Cu3Zr4 (space group I4/mmm) by DFT (r2SCAN) -> average volume per atom 18.2 A^3/atom